Within r2SCAN meta-GGA, InBi2YO6 (P21/c, #14) (at 300 K) is found to have a κ_ph ∥ a of 3.7 W m-1 K-1, a lattice contribution to the b-axis thermal conductivity of 3.3 W m-1 K-1 and a lattice thermal conductivity along the c axis of 3.7 W m-1 K-1.
GaSbO4 (I41md) (at 300 K) was studied in r2SCAN meta-GGA, where its κ_ph ∥ a equals 24 W m-1 K-1, its lattice contribution to the b-axis thermal conductivity equals 24 W m-1 K-1 and its lattice thermal conductivity along the c axis equals 28 W m-1 K-1.